DFT results

C8H14O8 (space group P-1) by r²SCAN+rVV10 -> modulus of rigidity 9.5 GPa, tensile modulus 24.2 GPa, transverse contraction ratio 0.27, density 1.60 g cm⁻³, bulk modulus B 17.2 GPa, universal anisotropy index A^U 0.88
Ba5AgIn2 (space group I4/mcm) by r2SCAN meta-GGA -> number of interstitial electrons per formula unit 0.05
Ta-W-Ir compound Ta4W3Ir (space group Pmmm) by r2SCAN meta-GGA -> bulk elastic modulus 268 GPa
marcasite FeTe2 (space group Pnnm), electrons by r²SCAN + spin-orbit coupling (remark: The undoped crystal's own electrons and holes change the coefficient by 10 μV/K or more up to 10¹⁹ per cm³ at 600 K and up to 10²⁰ at 900 K, and the second set's often at heavier doping and lower temperature too. Those values, of which some even have their sign reversed, hang on the gap, and on giving electrons and holes the same relaxation time. r2SCAN usually makes a gap too narrow) -> maximum PF/τ at 300 K 21 ×10¹⁰ W/(m K² s), maximum PF/τ at 600 K 69 ×10¹⁰ W/(m K² s), maximum PF/τ at 900 K 100 ×10¹⁰ W/(m K² s)
mercury cadmium telluride HgCdTe2 (space group Pmn21) by r²SCAN+rVV10 -> effective hole mass parallel to a 0.52 m_e, b-axis hole mass m_h,b 0.68 m_e, hole effective mass along the c axis 0.95 m_e
tetragonal CdSnP2(110) deposited on tetragonal AgInS2(110) by r²SCAN+rVV10 -> interfacial work of separation 1.40 J/m2, minimum distance across the interface 2.44 angstrom, interface dipole -0.29 eV
Y2Be2GeO7 (space group P-421m), electrons by r²SCAN + spin-orbit coupling -> Seebeck coefficient at 900 K and a carrier concentration of 1e+18 cm⁻³ -560 μV K⁻¹, Seebeck coefficient at 900 K and a carrier concentration of 1e+19 cm⁻³ -363 μV K⁻¹, Seebeck coefficient at 900 K and a carrier concentration of 1e+20 cm⁻³ -177 μV K⁻¹, Seebeck coefficient at 900 K and a carrier concentration of 1e+21 cm⁻³ -49 μV K⁻¹
lanthanum silver cadmium antimonide LaAgCdSb2 (space group P3m1) by DFT-LDA -> computed energy band gap 0.00 eV
magnesium zinc sulfide MgZnS2 (space group P3m1), at 600 K by r2SCAN meta-GGA -> lattice thermal conductivity along the a axis 8.1 W/m-K, b-axis lattice thermal conductivity 8.1 W/m-K, lattice part of the thermal conductivity along c 6.7 W/m-K
LiInP2O7 (lithium indium pyrophosphate) (space group P21) by r2SCAN meta-GGA -> highest electromechanical coupling k² in the thickness-shear mode 0.7 %, largest thin-film piezoelectric coefficient e_31,f 0.18 C m⁻², energy harvesting figure of merit in the optimum orientation 0.61 GPa
potassium sodium strontium chloride KNaSr2Cl6 (space group R3), +2.25% uniaxial strain along [11-20], other dimensions held by HSE06 hybrid DFT -> mean NN distance 2.918 angstrom, shortest center-to-vertex distance in the Sr coordination polyhedron 2.879 angstrom, maximum distance from Sr to its first-shell neighbors 2.955 angstrom
amorphous Zr2Al2O7, interstitial C, mean over sites by HSE06 hybrid DFT (remark: this method failed its lab check; a learned potential made the glass) -> effective U for charge state +3 -1.54 eV, effective U for charge state +2 1.45 eV, effective U for charge state +1 -0.16 eV, effective U for charge state 0 0.29 eV, effective U for charge state -1 -0.14 eV, effective U for charge state -2 1.02 eV